DFT results

rVV10 run on PdPtSe₄O₁₀ [P1̄] finished: unit-cell volume (16 atoms) = 237.4 Å³
DFT (r2SCAN) run on rock-salt PbTe [Fm-3m] finished: cell volume = 277.4 Å³, number of formula units Z = 4
vdW-DF2 run on MgSc₂Zn [P4mm] finished: volume of the conventional unit cell = 87.85 Å³, number of formula units Z = 1
hybrid DFT (HSE06) run on InGa3Al4As8 [C2] finished: cell volume V = 753.0 Å³, number of formula units Z = 2
DFT (r2SCAN) run on MnCo3 [Fm-3m] finished: cell volume V (16 atoms) = 184.2 Å³, volume per atom = 11.51 Å³
DFT-PBEsol run on TaCuSi₂ [P4/nmm] finished: volume of the unit cell = 109.8 Å³, number of atoms in the cell = 8, volume per atom = 13.72 Å³
DFT (LDA) run on YNb₂Al₄ [I4/mmm] finished: unit-cell volume (Z = 2) = 248.0 Å³, volume per atom = 17.72 Å³
r²SCAN+rVV10 run on SrLaBiTe [F-43m] finished: unit-cell volume (Z = 16) = 2367 Å³, volume per atom = 36.99 Å³